Simulation summary

VPt3 [Pm-3m] (+3% biaxial strain in the (001) plane, other dimensions held) was studied in r2SCAN meta-GGA, where its total magnetic moment per atom equals 0.35 μ_B/atom. As measured, unstrained VPt3 (Cu3Au type, Pm-3m) has a saturation moment per atom of 0.0253 μB (atomically ordered). tetragonal NiRh3 [#139] was studied in r2SCAN meta-GGA, where its total magnetic moment per atom equals 0.44 μ_B/atom. ScNi2 [Fd-3m] was studied in revPBE, where its total magnetic moment per atom equals 0.00 μ_B/atom. Within HSE12s, a film with its surfaces parallel to the (100) planes of ZrAu2 (about 7 Å thick, with copper in place of the outermost gold) is found to have a total magnetic moment per atom of 0.19 μ_B/atom.